DFT results

Ni2TlTe2 (space group I4/mmm) was studied in r²SCAN, where its volume of the unit cell (10 atoms) equals 233.0 Å³.